AgF6Os (space group No. 148) by DFT-r2SCAN => magnetic moment 0.00 μB/formula unit